Ni2Y2Ge in C2/c | r2SCAN | permittivity at 633 nm (ε1) -1.6 | permittivity at 633 nm (ε2) 18
Mo2Ba5N7 in P-1 | r2SCAN | magnetic moment 0.0 μB per atom
Rb2CuNiCl6 in I4/mmm | r2SCAN+U | electrons per atom (filled shells, Rb 4p) 6.0 | band centre from the valence band top (filled shells, Rb 4p) -8.55 eV | electrons per atom (filled shells, Cu 3d) 9.4 | band centre from the valence band top (filled shells, Cu 3d) -3.18 eV | electrons per atom (filled shells, Ni 3d) 8.3 | band centre from the valence band top (filled shells, Ni 3d) -3.30 eV
GaAgGeSe4 in I-4, at 600 K | r2SCAN+rVV10 | lattice thermal conductivity within one 100 nm grain (a) 0.71 W/(m K) | lattice thermal conductivity within one 100 nm grain (b) 0.71 W/(m K) | lattice thermal conductivity within one 100 nm grain (c) 0.80 W/(m K)